{"formula": "Al₃Fe in contact with a-ZrO₂", "xc": "r²SCAN with HSE06 band edges", "remark": "a learned potential made the glass; doubtful", "hole barrier height [eV]": 4.311}